Simulation summary

Crystal	Space group	System	Method	Result
ZnB₂O₄	C2/c	-	DFT-r2SCAN	Pugh's ratio B/G 1.99; longitudinal wave velocity 7.14 km s⁻¹; transverse sound velocity 3.92 km s⁻¹; vm 4.37 km s⁻¹; Debye temperature 650 K; κL,min 2.1 W/(m K)
orthorhombic NbKO₃	-	conduction electrons	HSE06 with spin–orbit coupling	maximum power factor per unit relaxation time (PF/τ) at 300 K 12 ×10¹⁰ W/(m K² s); maximum power factor per unit relaxation time (PF/τ) at 600 K 36 ×10¹⁰ W/(m K² s); maximum power factor per unit relaxation time (PF/τ) at 900 K 65 ×10¹⁰ W/(m K² s)
Lu2O2S	P-3m1	at 300 K	DFT-r2SCAN	a-axis lattice thermal conductivity of a single 100 nm grain 10 W/(m K); lattice thermal conductivity κL of an individual 100 nm crystallite along the b axis 10 W/(m K); lattice thermal conductivity κL of an individual 100 nm crystallite along the c axis 4.8 W/(m K)
Ga₄In₂P₃Sb₃	P3m1	Al dopant on a Ga site (next to 3 P and 1 Sb), x_Al = 25%	HSE12s+SOC	theoretical energy of the lowest unoccupied state relative to the highest occupied state 0.000 eV